BiCu$_2$InNi$_2$ (space group P$\bar{6}$m2, No. 187)
functional: SOGGA
computed band gap: 0.00 eV

FeO$_4$W (space group Cmmm, No. 65)
functional: r2SCAN+U
computed band gap: 0.97 eV

monoclinic O$_2$Zr
functional: HSE03
computed band gap: 4.93 eV
observed: band gap 5.83 eV (monoclinic, direct)

tetragonal BCr (space group I4$_1$/amd, No. 141)
functional: HSE12
computed band gap: 0.00 eV
observed: BCr (orthorhombic, Bf type, Cmcm): band gap 0 eV (metallic, no gap)

F$_5$Pu$_2$ (space group C2/c, No. 15)
functional: r2SCAN+U
computed band gap: 0.60 eV

P$_2$Se$_5$ (space group P2$_1$/c, No. 14), at the r2SCAN+rVV10 geometry
functional: an optimally tuned hybrid with spin-orbit coupling
computed band gap: 2.40 eV

RhSc$_2$Y (space group Immm, No. 71)
functional: r²SCAN
computed band gap: 0.00 eV

Pd$_{12}$Ti$_3$Zn (space group P4/mmm, No. 123)
functional: r²SCAN
computed band gap: 0.00 eV